First-principles data

We ran r²SCAN+rVV10 on PbSn3SeS3 (Cm) and found that its mean distance from S to its nearest neighbour is 2.589 Å and its mean distance from Se to its nearest neighbour is 2.796 Å.